{"compound": "tetragonal Hf2VIn", "space_group": "P4/mmm, No. 123", "method": "r²SCAN", "energy above hull (E_hull) [meV atom⁻¹]": 0.0, "atomization energy per atom [eV per atom]": 5.12, "density of states at the Fermi level [per eV per atom]": 0.50, "bare electronic specific heat coefficient γ [mJ/(mol K²)]": 4.68, "D_calc [g/cm^3]": 10.86, "E_form (SOC) [eV per atom]": -0.176}
{"compound": "orthorhombic URuB4", "space_group": "Cmmm, No. 65", "method": "r²SCAN", "energy above hull (E_hull) [meV atom⁻¹]": 0.0, "atomization energy per atom [eV per atom]": 6.67, "density of states at the Fermi level [per eV per atom]": 0.51, "bare electronic specific heat coefficient γ [mJ/(mol K²)]": 7.20, "D_calc [g/cm^3]": 10.37, "E_form (SOC) [eV per atom]": -0.597}
{"compound": "rhombohedral Hf5Ga2C3", "space_group": "R-3m, No. 166", "method": "r²SCAN", "energy above hull (E_hull) [meV atom⁻¹]": 9, "atomization energy per atom [eV per atom]": 6.94, "density of states at the Fermi level [per eV per atom]": 0.23, "bare electronic specific heat coefficient γ [mJ/(mol K²)]": 5.4, "D_calc [g/cm^3]": 11.45, "E_form (SOC) [eV per atom]": -0.911}
{"compound": "tetragonal Sr2CrPd3As4", "space_group": "P-4m2, No. 115", "method": "r²SCAN", "energy above hull (E_hull) [meV atom⁻¹]": 47, "atomization energy per atom [eV per atom]": 3.88, "density of states at the Fermi level [per eV per atom]": 0.50, "bare electronic specific heat coefficient γ [mJ/(mol K²)]": 11.7, "D_calc [g/cm^3]": 6.98}
{"compound": "tetragonal Pd4Cu", "space_group": "I4/mmm, No. 139", "method": "r²SCAN", "energy above hull (E_hull) [meV atom⁻¹]": 4, "atomization energy per atom [eV per atom]": 4.10, "density of states at the Fermi level [per eV per atom]": 1.29, "bare electronic specific heat coefficient γ [mJ/(mol K²)]": 15.15, "D_calc [g/cm^3]": 11.38}
{"compound": "tetragonal Sr2IrCuC", "space_group": "P4/mmm, No. 123", "method": "r²SCAN", "energy above hull (E_hull) [meV atom⁻¹]": 95, "atomization energy per atom [eV per atom]": 4.57, "density of states at the Fermi level [per eV per atom]": 0.35, "bare electronic specific heat coefficient γ [mJ/(mol K²)]": 4.10, "D_calc [g/cm^3]": 6.44, "E_form (SOC) [eV per atom]": -0.127}
{"compound": "tetragonal Ta2GaSb3", "space_group": "P-4m2, No. 115", "method": "r²SCAN", "energy above hull (E_hull) [meV atom⁻¹]": 91, "atomization energy per atom [eV per atom]": 4.53, "density of states at the Fermi level [per eV per atom]": 0.30, "bare electronic specific heat coefficient γ [mJ/(mol K²)]": 4.20, "D_calc [g/cm^3]": 10.83, "E_form (SOC) [eV per atom]": -0.132}
{"compound": "HfPd7", "space_group": "I4/mmm", "method": "r²SCAN", "energy above hull (E_hull) [meV atom⁻¹]": 9, "atomization energy per atom [eV per atom]": 4.87, "density of states at the Fermi level [per eV per atom]": 0.73, "bare electronic specific heat coefficient γ [mJ/(mol K²)]": 13.76, "D_calc [g/cm^3]": 12.45, "E_form (SOC) [eV per atom]": -0.489}
{"compound": "hexagonal HfAuZn", "space_group": "P63/mmc, No. 194", "method": "r²SCAN", "energy above hull (E_hull) [meV atom⁻¹]": 20, "atomization energy per atom [eV per atom]": 4.20, "density of states at the Fermi level [per eV per atom]": 0.51, "bare electronic specific heat coefficient γ [mJ/(mol K²)]": 3.63, "D_calc [g/cm^3]": 14.14, "E_form (SOC) [eV per atom]": -0.480}
{"compound": "tetragonal Ta3Fe", "space_group": "P4/mmm, No. 123", "method": "r²SCAN", "energy above hull (E_hull) [meV atom⁻¹]": 44, "atomization energy per atom [eV per atom]": 7.14, "density of states at the Fermi level [per eV per atom]": 0.58, "bare electronic specific heat coefficient γ [mJ/(mol K²)]": 5.44, "D_calc [g/cm^3]": 15.26, "E_form (SOC) [eV per atom]": -0.018}
{"compound": "tetragonal Sr2Ca4As3F2", "space_group": "I4/mmm, No. 139", "method": "r²SCAN", "energy above hull (E_hull) [meV atom⁻¹]": 64, "atomization energy per atom [eV per atom]": 4.08, "density of states at the Fermi level [per eV per atom]": 0.30, "bare electronic specific heat coefficient γ [mJ/(mol K²)]": 7.8, "D_calc [g/cm^3]": 3.79}
{"compound": "Y3C", "space_group": "R-3m", "method": "r²SCAN", "energy above hull (E_hull) [meV atom⁻¹]": 56, "atomization energy per atom [eV per atom]": 5.25, "density of states at the Fermi level [per eV per atom]": 0.47, "bare electronic specific heat coefficient γ [mJ/(mol K²)]": 4.40, "D_calc [g/cm^3]": 4.44}
{"compound": "rhombohedral mercury (Hg)", "space_group": "R-3m, No. 166", "method": "r²SCAN", "energy above hull (E_hull) [meV atom⁻¹]": 6, "atomization energy per atom [eV per atom]": 0.46, "density of states at the Fermi level [per eV per atom]": 0.30, "bare electronic specific heat coefficient γ [mJ/(mol K²)]": 0.70, "D_calc [g/cm^3]": 12.34, "E_form (SOC) [eV per atom]": -0.001, "measured": "cohesive energy 68 kJ/mol, or 0.705 eV per atom (solid), Sommerfeld coefficient 1.8 mJ/(mol K²) (rhombohedral), density 14.19 g/cm³ (solid, solid, below melting point)"}
{"compound": "orthorhombic ZrCu7Ga5", "space_group": "Imm2, No. 44", "method": "r²SCAN", "energy above hull (E_hull) [meV atom⁻¹]": 8, "atomization energy per atom [eV per atom]": 3.86, "density of states at the Fermi level [per eV per atom]": 0.27, "bare electronic specific heat coefficient γ [mJ/(mol K²)]": 8.2, "D_calc [g/cm^3]": 8.31}
{"compound": "orthorhombic La3Au4Ge4", "space_group": "Immm, No. 71", "method": "r²SCAN", "energy above hull (E_hull) [meV atom⁻¹]": 0.0, "atomization energy per atom [eV per atom]": 4.56, "density of states at the Fermi level [per eV per atom]": 0.34, "bare electronic specific heat coefficient γ [mJ/(mol K²)]": 8.7, "D_calc [g/cm^3]": 9.96, "E_form (SOC) [eV per atom]": -0.850}
{"compound": "Ti3W3B4", "space_group": "Amm2", "method": "r²SCAN", "energy above hull (E_hull) [meV atom⁻¹]": 48, "atomization energy per atom [eV per atom]": 6.93, "density of states at the Fermi level [per eV per atom]": 0.31, "bare electronic specific heat coefficient γ [mJ/(mol K²)]": 7.3, "D_calc [g/cm^3]": 10.85, "E_form (SOC) [eV per atom]": -0.644}
{"compound": "orthorhombic Mo2Fe6P3", "space_group": "Pmmn, No. 59", "method": "r²SCAN", "energy above hull (E_hull) [meV atom⁻¹]": 62, "atomization energy per atom [eV per atom]": 4.78, "density of states at the Fermi level [per eV per atom]": 0.56, "bare electronic specific heat coefficient γ [mJ/(mol K²)]": 14.5, "D_calc [g/cm^3]": 7.77}
{"compound": "monoclinic Ti6BN3", "space_group": "P21/m, No. 11", "method": "r²SCAN", "energy above hull (E_hull) [meV atom⁻¹]": 98, "atomization energy per atom [eV per atom]": 6.23, "density of states at the Fermi level [per eV per atom]": 0.51, "bare electronic specific heat coefficient γ [mJ/(mol K²)]": 12.0, "D_calc [g/cm^3]": 4.96}
{"compound": "triclinic NiPt2Sn8", "space_group": "P-1, No. 2", "method": "r²SCAN", "energy above hull (E_hull) [meV atom⁻¹]": 109, "atomization energy per atom [eV per atom]": 4.00, "density of states at the Fermi level [per eV per atom]": 0.35, "bare electronic specific heat coefficient γ [mJ/(mol K²)]": 9.1, "D_calc [g/cm^3]": 9.11, "E_form (SOC) [eV per atom]": -0.153}
{"compound": "La3Ru2B2N3", "space_group": "I4/mmm", "method": "r²SCAN", "energy above hull (E_hull) [meV atom⁻¹]": 12, "atomization energy per atom [eV per atom]": 6.25, "density of states at the Fermi level [per eV per atom]": 0.34, "bare electronic specific heat coefficient γ [mJ/(mol K²)]": 8.0, "D_calc [g/cm^3]": 7.60}
{"compound": "tetragonal Ca4RhAg", "space_group": "P4/mmm, No. 123", "method": "r²SCAN", "energy above hull (E_hull) [meV atom⁻¹]": 88, "atomization energy per atom [eV per atom]": 3.00, "density of states at the Fermi level [per eV per atom]": 0.37, "bare electronic specific heat coefficient γ [mJ/(mol K²)]": 5.28, "D_calc [g/cm^3]": 3.46}
{"compound": "cubic ScZrCoCu", "space_group": "F-43m, No. 216", "method": "r²SCAN", "energy above hull (E_hull) [meV atom⁻¹]": 55, "atomization energy per atom [eV per atom]": 4.82, "density of states at the Fermi level [per eV per atom]": 0.59, "bare electronic specific heat coefficient γ [mJ/(mol K²)]": 5.60, "D_calc [g/cm^3]": 6.48}
{"compound": "tetragonal HfTi5Zn4", "space_group": "P4/mmm, No. 123", "method": "r²SCAN", "energy above hull (E_hull) [meV atom⁻¹]": 47, "atomization energy per atom [eV per atom]": 3.74, "density of states at the Fermi level [per eV per atom]": 0.57, "bare electronic specific heat coefficient γ [mJ/(mol K²)]": 13.4, "D_calc [g/cm^3]": 6.97, "E_form (SOC) [eV per atom]": -0.172}
{"compound": "monoclinic SrNiZn11", "space_group": "C2/m, No. 12", "method": "r²SCAN", "energy above hull (E_hull) [meV atom⁻¹]": 67, "atomization energy per atom [eV per atom]": 1.91, "density of states at the Fermi level [per eV per atom]": 0.39, "bare electronic specific heat coefficient γ [mJ/(mol K²)]": 12.0, "D_calc [g/cm^3]": 7.17}
{"compound": "TbPt2In", "space_group": "P63/mmc", "method": "r²SCAN", "remark": "4f levels left out", "energy above hull (E_hull) [meV atom⁻¹]": 0.0, "density of states at the Fermi level [per eV per atom]": 0.50, "bare electronic specific heat coefficient γ [mJ/(mol K²)]": 4.76, "D_calc [g/cm^3]": 13.63, "E_form (SOC) [eV per atom]": -1.065}
{"compound": "Hf8AgZn3", "space_group": "P4/mmm", "method": "r²SCAN", "energy above hull (E_hull) [meV atom⁻¹]": 0.0, "atomization energy per atom [eV per atom]": 5.03, "density of states at the Fermi level [per eV per atom]": 0.60, "bare electronic specific heat coefficient γ [mJ/(mol K²)]": 16.8, "D_calc [g/cm^3]": 12.13, "E_form (SOC) [eV per atom]": -0.179}
{"compound": "orthorhombic CaLaSi", "space_group": "Pnma, No. 62", "method": "r²SCAN", "energy above hull (E_hull) [meV atom⁻¹]": 56, "atomization energy per atom [eV per atom]": 4.13, "density of states at the Fermi level [per eV per atom]": 0.28, "bare electronic specific heat coefficient γ [mJ/(mol K²)]": 1.98, "D_calc [g/cm^3]": 3.98}
{"compound": "Mn2CoGaN", "space_group": "C2/m", "method": "r²SCAN", "energy above hull (E_hull) [meV atom⁻¹]": 131, "atomization energy per atom [eV per atom]": 4.05, "density of states at the Fermi level [per eV per atom]": 0.32, "bare electronic specific heat coefficient γ [mJ/(mol K²)]": 3.70, "D_calc [g/cm^3]": 7.12}
{"compound": "Sr4InS5", "space_group": "I4", "method": "r2SCAN+rVV10", "energy above hull (E_hull) [meV atom⁻¹]": 76, "atomization energy per atom [eV per atom]": 4.64, "density of states at the Fermi level [per eV per atom]": 0.15, "bare electronic specific heat coefficient γ [mJ/(mol K²)]": 3.4, "D_calc [g/cm^3]": 3.93}
{"compound": "Li2Pd5Sn", "space_group": "I4/mmm", "method": "r²SCAN", "energy above hull (E_hull) [meV atom⁻¹]": 25, "atomization energy per atom [eV per atom]": 3.84, "density of states at the Fermi level [per eV per atom]": 0.32, "bare electronic specific heat coefficient γ [mJ/(mol K²)]": 6.08, "D_calc [g/cm^3]": 9.18, "E_form (SOC) [eV per atom]": -0.468}
{"compound": "orthorhombic calcium ferrate(IV) (CaFeO3)", "method": "r²SCAN", "energy above hull (E_hull) [meV atom⁻¹]": 0.0, "atomization energy per atom [eV per atom]": 5.33, "density of states at the Fermi level [per eV per atom]": 0.18, "bare electronic specific heat coefficient γ [mJ/(mol K²)]": 2.15, "D_calc [g/cm^3]": 4.54}
{"compound": "monoclinic Pd8PtIn2", "space_group": "C2/m, No. 12", "method": "r²SCAN", "energy above hull (E_hull) [meV atom⁻¹]": 50, "atomization energy per atom [eV per atom]": 4.26, "density of states at the Fermi level [per eV per atom]": 0.61, "bare electronic specific heat coefficient γ [mJ/(mol K²)]": 15.8, "D_calc [g/cm^3]": 12.22, "E_form (SOC) [eV per atom]": -0.328}